Computed values

DFT-r2SCAN run on tetragonal MoCrB2 (I-4m2, No. 119) finished: unit cell volume (Z = 4) = 151.2 Å³
HSE06+D3 run on C7H3F2As (P21/m) finished: conventional cell volume = 362.4 Å³, number of formula units Z = 2